Q: What does r²SCAN+rVV10 give for orthorhombic FeNbTe2 (No. 53)?
A: The ΔHf is -0.35 eV atom⁻¹.